Calculated properties

With Boltzmann equation in r2SCAN+U, we obtain for BaMn2O(AsO4)2 (C2) (remark: without scattering by spins) a r2SCAN+U Boltzmann-transport phonon thermal conductivity anisotropy factor (highest/lowest direction) at T = 300 K of 1.94, a κ_lat along the lowest-conductivity axis (T = 300 K, BTE, r²SCAN+U) of 1.97 W/m·K and an average lattice thermal conductivity at 300 K (r2SCAN+U) of 2.80 W/m·K.
Calculations on SrLaMnNbO₆ (Pc, no. 7) with Boltzmann equation in r2SCAN+U (remark: without scattering by spins) yield a r2SCAN+U Boltzmann-transport phonon thermal conductivity anisotropy factor (highest/lowest direction) at T = 300 K of 1.30, a κ_lat along the lowest-conductivity axis (T = 300 K, BTE, r²SCAN+U) of 2.33 W/m·K and an average lattice thermal conductivity at 300 K (r2SCAN+U) of 2.72 W/m·K.